When NaGaTe2 (space group #36) is calculated with DFT-r2SCAN, the hydrostatic piezoelectric coefficient dh is 5.9 pC/N, the minimum principal converse piezoelectric coefficient d with the field along the polar axis is -9.2 pC/N, the largest shear component of the piezoelectric tensor dij is 22.4 pC/N and the maximum thickness-shear electromechanical coupling coefficient k² is 5.1 %. We ran DFT-r2SCAN on Cu2CdSiS4 (space group #121) and found that its hydrostatic piezoelectric coefficient dh is 0.0 pC/N, its largest shear component of the piezoelectric tensor dij is 7.7 pC/N, its maximum thickness-shear electromechanical coupling coefficient k² is 2.7 % and its figure of merit for sensing in a substrate-clamped film is 3.7 GV/m.